Simulation summary

When Y3CuO5 (No. 11) is calculated with r²SCAN+rVV10, the net moment is 0.00 μB/formula unit. When MgZrN2 (No. 227) is calculated with DFT (r2SCAN), the net moment is 0.00 μB/formula unit. When VZn5Ag2 (No. 139) is calculated with HSEsol (remark: another spin order may be lower), the net moment is 1.41 μB/formula unit. When Ba2PVN4 (No. 99) is calculated with SCAN (remark: another spin order may be lower), the net moment is 1.02 μB/formula unit. We ran DFT (r2SCAN) on K2SnO3 (No. 62) and found that its net moment is 0.00 μB/formula unit. When PaAg2 (R-3m) is calculated with optB86b-vdW, the net moment is 0.00 μB/formula unit. When Ti6NiPd (No. 200) is calculated with DFT (r2SCAN) (remark: the magnetic order is undecided), the net moment is 0.00 μB/formula unit. We ran r²SCAN+rVV10 on AgNbCl6 (No. 148) and found that its net moment is 0.00 μB/formula unit. We ran r²SCAN+U+rVV10 on BiFe3O6 (No. 14) and found that its net moment is 0.00 μB/formula unit. We ran DFT (r2SCAN) on Sr3Sn2 (No. 127) and found that its net moment is 0.58 μB/formula unit. We ran DFT-LDA on Pt2PdFe3 (No. 156) (remark: another spin order may be lower) and found that its net moment is 9.34 μB/formula unit. We ran hybrid DFT (HSE06) on ZrV2O7 (No. 166) and found that its net moment is 0.00 μB/formula unit. When Rb2Cu2TeS (No. 11) is calculated with DFT (r2SCAN), the net moment is 0.00 μB/formula unit. We ran DFT (PBE) on LiInI4 (No. 146) and found that its net moment is 0.00 μB/formula unit. When ThBe2B6 (Immm) is calculated with DFT (r2SCAN), the net moment is 0.00 μB/formula unit. We ran DFT (PBEsol) on Mn2Fe2Pd5PtNi6 (No. 69) (remark: another spin order may be lower) and found that its net moment is 18.79 μB/formula unit.